Simulation summary

DFT (r2SCAN) run on Bi in place of Ge or Si at the interface of SiO2 on Si0.75Ge0.25(001), 1.66×10¹⁴ per cm² (remark: energies inside the insulator are largely the cost of charging the slab; an idealized interface; this method failed its lab check) finished: energy relative to the main interface site (in place of Ge, in the interior of Si0.75Ge0.25) = 0.04 eV, energy relative to the main interface site (in place of Si, in the interior of Si0.75Ge0.25) = 0.11 eV, energy relative to the main interface site (in place of Si, in the sixth atomic layer of Si0.75Ge0.25) = 0.17 eV, energy relative to the main interface site (in place of Si, in the third atomic layer of Si0.75Ge0.25) = 0.20 eV, energy relative to the main interface site (in place of Ge, in the third atomic layer of Si0.75Ge0.25) = 0.00 eV, energy relative to the main interface site (in place of Si, in the first atomic layer of Si0.75Ge0.25) = 2.09 eV
DFT (r2SCAN) run on B_Si at the C49-TiSi2(010)/Si(001) interface, incorporated dose: 1.69x10^14 at/cm2 (remark: another sort of site lies lower; the contact is strongly strained; an idealized interface; this method failed its lab check) finished: energy relative to the main interface site (in place of Si, in the interior of Si) = 0.58 eV, energy relative to the main interface site (in place of Si, in the sixth atomic layer of Si) = 0.44 eV, energy relative to the main interface site (in place of Si, in the third atomic layer of Si) = 0.11 eV, energy relative to the main interface site (in place of Si, in the second atomic layer of Si) = 0.00 eV, energy relative to the main interface site (in place of Si, in the first atomic layer of Si) = 0.13 eV, energy relative to the main interface site (as an interstitial, in the interface) = -0.92 eV
DFT (r2SCAN) run on Sn in place of Si at the interface of C54-TiSi2(311) on Si(111), 1.3×10¹⁴ per cm² (remark: the contact is strongly strained; an idealized interface; this method failed its lab check) finished: energy relative to the main interface site (in place of Si, in the interior of Si) = 0.50 eV, energy relative to the main interface site (in place of Si, in the sixth atomic layer of Si) = 0.47 eV, energy relative to the main interface site (in place of Si, in the third atomic layer of Si) = 0.30 eV, energy relative to the main interface site (in place of Si, in the second atomic layer of Si) = 0.04 eV, energy relative to the main interface site (in place of Si, in the first atomic layer of Si) = 0.00 eV, energy relative to the main interface site (in place of Si, in the interior of C54-TiSi2) = 0.83 eV